Computed values

Calculations on intermetallic Y2Mg3Ni2 (space group C2/m) with r2SCAN yield an ε″ (interband, 0.5 eV) of 94, an ε″ (interband, 0.75 eV) of 56, an ε″ (interband, 1 eV) of 36, an ε″ (interband, 1.25 eV) of 24, an ε″ (interband, 1.5 eV) of 20 and an ε″ (interband, 2 eV) of 13.
Calculations on intermetallic Zr2MnZn (space group P4/mmm) with r2SCAN yield an ε″ (interband, 0.5 eV) of 60, an ε″ (interband, 0.75 eV) of 38, an ε″ (interband, 1 eV) of 29, an ε″ (interband, 1.25 eV) of 25, an ε″ (interband, 1.5 eV) of 26 and an ε″ (interband, 2 eV) of 16.
Calculations on Hf2Cu2Ga (space group P4/mbm) with r2SCAN yield an ε″ (interband, 3 eV) of 11 and an ε″ (interband, 5 eV) of 10.
Calculations on Mg5Pt6Ga (space group Immm) with r2SCAN yield an ε″ (interband, 0.5 eV) of 41, an ε″ (interband, 0.75 eV) of 21, an ε″ (interband, 1 eV) of 21, an ε″ (interband, 1.25 eV) of 19, an ε″ (interband, 1.5 eV) of 18 and an ε″ (interband, 2 eV) of 16.
Calculations on Y3RhZn (space group Fmmm) with r2SCAN yield an ε″ (interband, 3 eV) of 11 and an ε″ (interband, 5 eV) of 6.9.
With r2SCAN, we obtain for strontium platinum tin antimonide (SrPt2SnSb) (space group P4/nmm) an ε″ (interband, 0.5 eV) of 45, an ε″ (interband, 0.75 eV) of 30, an ε″ (interband, 1 eV) of 24, an ε″ (interband, 1.25 eV) of 18, an ε″ (interband, 1.5 eV) of 15 and an ε″ (interband, 2 eV) of 11.
With r2SCAN, we obtain for intermetallic CaYAu4 (space group Amm2) an ε″ (interband, 0.5 eV) of 53, an ε″ (interband, 0.75 eV) of 30, an ε″ (interband, 1 eV) of 21, an ε″ (interband, 1.25 eV) of 28, an ε″ (interband, 1.5 eV) of 19 and an ε″ (interband, 2 eV) of 17.
Calculations on intermetallic La3AgIn12 (space group P4/mmm) with r2SCAN yield an ε″ (interband, 3 eV) of 8.5 and an ε″ (interband, 5 eV) of 5.7.